{"formula": "monoclinic NiCs5O4", "sg": "P2_1/c, No. 14", "case": "temperature: 300", "xc": "Boltzmann equation in PET-OMat, on a structure that the potential relaxed and DFT didn't", "mean width of the phonons, as a share of their frequency, at 300 K by the Boltzmann equation in a learned potential [%]": 9.65}